Simulation summary

tetragonal Ce4 Ge3 Mn4 Si1 (space group I4mm)
functional: r²SCAN
formation energy: -0.31 eV/atom